Calculations on a neutral Mn-on-Sr antisite defect (Mn_{Sr}) in rhombohedral SrB2MnO6 (space group R-3) (supercell size: 40 atoms) with DFT-r2SCAN yield a total magnetic moment per cell of 17 μ_B and a maximum local spin moment of 4.603 μ_B. With PET-OMat-S (machine-learned potential), we obtain for a neutral vacant Sn site (Va_{Sn}) in orthorhombic Rb2CdSn (space group Cmcm) (32-atom host supercell, chemical potentials taken from the elemental phases) a defect formation energy of 1.3 eV. Calculations on orthorhombic CrPt5 (space group Cmmm) with DFT-PBEsol yield a bulk modulus B0 of 267 GPa. Calculations on trigonal Ba6PtRu2O12Cl2 (space group P-3m1) (T = 300 K) with DFT-r2SCAN yield a median mean free path of heat-carrying phonons of 8.0 nm, a median speed of heat-carrying phonons of 2.0 km s⁻¹ and a median relaxation time of heat-carrying phonons of 4.0 ps. With r2SCAN+rVV10, we obtain for orthorhombic Sr2CuZrSe5 (space group Cmc21) a ⟨V_Bader⟩(Sr) of 18.6 Å³, a ⟨V_Bader⟩(Cu) of 13.9 Å³, a ⟨V_Bader⟩(Zr) of 13.6 Å³ and a ⟨V_Bader⟩(Se) of 31.5 Å³. With r2SCAN+rVV10, we obtain for rhombohedral ZnAlAsTe (space group R3m) a ΔEf of -0.5 eV per atom. Calculations on rhombohedral NaMg4Bi3 (space group R-3m) with r2SCAN+rVV10 yield a mh* (ab plane) of 0.58 m₀ and a c-axis hole mass mh,c of 1.4 m₀. Calculations on hexagonal La2CuZnSi2 (space group P-6m2) with DFT-r2SCAN yield a Js of 0.042 T and a P(EF) of -12 %.